Simulation summary

Compound & Space group & Functional & Result \\
\hline
rhodium disulphide & Pnma & r2SCAN meta-GGA & cell volume 400.8 Å³; number of formula units Z 8 \\
NaCl-type lanthanum mononitride & - & DFT (PBE) & volume of the conventional unit cell (Z = 4) 149.5 Å³ \\
CdIn2I8 & P-3 & rev-vdW-DF2 & cell volume (Z = 1) 501.3 Å³ \\
Fe$_{4}$AsP$_{3}$Te$_{4}$ & P1 & DFT (PBEsol) & volume of the conventional unit cell (12 atoms) 196.9 Å³; volume per atom 16.41 Å³ \\